## SnTe [P6₃/mmc, No. 194]
r²SCAN+rVV10 results
electronic DOS in a window of about ±0.2 eV centered on the Fermi energy: 0.159 states/eV per atom
average v_F: 6.322 10⁵ m/s

## SrLaAg₂Ge₂ [P-3m1, No. 164]
DFT (PBEsol) results
electronic DOS in a window of about ±0.2 eV centered on the Fermi energy: 0.652 states/eV per atom
isotropic shear modulus μ (Hill approximation): 29.69 GPa
Young's modulus (Voigt–Reuss–Hill average): 76.36 GPa
elastic modulus C11: 125.1 GPa
elastic modulus C12: 39.62 GPa
elastic modulus C13: 47.27 GPa

## TaNbMo₈ [P4/m, No. 83], +1% biaxial strain in the (100) plane
OFR2 results
electronic DOS in a window of about ±0.2 eV centered on the Fermi energy: 0.499 states/eV per atom

## Y₄As₃Bi [Cmmm, No. 65], on the lattice of Y4Sb3Bi
MS-PBEl results
electronic DOS in a window of about ±0.2 eV centered on the Fermi energy: 0.092 states/eV per atom

## MoMn₂Si [Fm-3m, No. 225]
DFT-LDA results
electronic DOS in a window of about ±0.2 eV centered on the Fermi energy: 0.605 states/eV per atom
average v_F: 2.190 10⁵ m/s
isotropic shear modulus μ (Hill approximation): 130.2 GPa
Young's modulus (Voigt–Reuss–Hill average): 341.4 GPa
elastic modulus C11: 479.0 GPa
elastic modulus C12: 212.6 GPa

## HfWS2Se2 [P-3m1]
r²SCAN+rVV10 results
electronic DOS in a window of about ±0.2 eV centered on the Fermi energy: 0.255 states/eV per atom
isotropic shear modulus μ (Hill approximation): 31.99 GPa
Young's modulus (Voigt–Reuss–Hill average): 76.28 GPa
elastic modulus C11: 151.0 GPa
elastic modulus C12: 20.54 GPa
elastic modulus C13: 11.89 GPa

## Co₆N [P-31m, No. 162], no spin
WC results
electronic DOS in a window of about ±0.2 eV centered on the Fermi energy: 2.449 states/eV per atom

## PtZn [P4/nmm, No. 129]
HISS+SOC results
electronic DOS in a window of about ±0.2 eV centered on the Fermi energy: 0.292 states/eV per atom
average v_F: 7.307 10⁵ m/s